Simulation summary

## K2CaCd2Te4 (C2/m)
DFT-r2SCAN results
unit cell volume (Z = 2): 634.6 Å³

## FeNiPt (P3m1)
EAM (force field) results
unit cell volume (3 atoms): 36.40 Å³

## Cr6GaPd (Pm-3)
DFT-r2SCAN results
unit cell volume: 96.16 Å³
number of formula units Z: 1
volume per atom: 12.02 Å³

## HfNb2Si2Zr (I4mm)
PET-MAD-S 1.6 (machine-learned potential) results
unit cell volume: 215.6 Å³
number of formula units Z: 2